First-principles data

## MoNa2O6U (P21/c)
HSE results
calculated direct band gap: 1.13 eV